Formula  Symmetry  Method  net magnetisation per formula unit [Bohr magnetons]
ZnCN2  I-4m2  HSE06  0.00